DFT results

DFT (r2SCAN) run on PdCoSc2 (P4/mmm) finished: E_above_hull = 31 meV per atom, cohesive energy per atom = 4.83 eV per atom, density of states at the Fermi level = 0.48 per eV per atom, unrenormalised electronic heat capacity coefficient = 4.48 mJ/(mol K²), mass density = 6.27 g/cm3
DFT (r2SCAN) run on VTi8Si2 (C2/m) finished: E_above_hull = 103 meV per atom, cohesive energy per atom = 4.97 eV per atom, density of states at the Fermi level = 0.89 per eV per atom, unrenormalised electronic heat capacity coefficient = 23.1 mJ/(mol K²), mass density = 4.56 g/cm3
DFT (r2SCAN) run on Cu2GeS3 (Imm2) finished: vibrational contribution to the entropy at 50 K = 20.4 J/(mol K), vibrational contribution to the entropy at 100 K = 60.6 J/(mol K), vibrational contribution to the entropy at 200 K = 131.4 J/(mol K), vibrational contribution to the entropy at 298 K = 183.0 J/(mol K), vibrational contribution to the entropy at 600 K = 282.6 J/(mol K), vibrational contribution to the entropy at 1000 K = 357.6 J/(mol K); vs experimental value: Cu2GeS3 (Cc): standard entropy = 190.3 J/(mol K) (298 K, EMF)
r2SCAN, quasi-harmonic to first order, at constant pressure, with the electrons' part, if any run on U2RhC2 (I4/mmm) finished: CP (r²SCAN, T = 300 K) = 112.5 J/(mol K)